DFT results

| Formula | Symmetry | Method | Remark | Pugh ratio (K/G) | Longitudinal speed of sound [km/s] | Sound velocity vT (shear mode) [km/s] | Average sound velocity [km/s] | Debye temperature (ΘD) [K] | Glass limit of κ_lat [W/(m K)] |
|---|---|---|---|---|---|---|---|---|---|
| Y₄Au₃Sn | Pmm2, #25 | r2SCAN | metallic, and in good metals electrons carry most of the heat | 3.34 | 3.57 | 1.65 | 1.86 | 190 | 0.45 |
| VSF3 | P21/c | r2SCAN+U | - | 2.53 | 4.61 | 2.34 | 2.63 | 319 | 0.86 |
| sodium electro-sodalite (Na₄Al₃Si₃O₁₂) | - | r2SCAN | - | 1.02 | 5.75 | 3.75 | 4.11 | 487 | 1.2 |
| C15 NdMg₂ | - | r2SCAN | metallic, and in good metals electrons carry most of the heat | 1.93 | 4.18 | 2.31 | 2.58 | 255 | 0.54 |
| Cd2SnGeAs4 | I-42m | r2SCAN+rVV10 | - | 2.34 | 4.10 | 2.14 | 2.39 | 239 | 0.53 |
| TmCuB5O10 | Ibam | r2SCAN | - | 2.16 | 7.10 | 3.80 | 4.24 | 592 | 1.8 |
| Ba₇Ca₂Mn₃V₂O₂₀ | R-3m, #166 | r2SCAN+U | - | 2.00 | 5.47 | 3.00 | 3.34 | 404 | 1.1 |
| Bi₃Ga₅O₁₂ | Ia-3d, #230 | r2SCAN | - | 2.27 | 5.73 | 3.02 | 3.37 | 435 | 1.2 |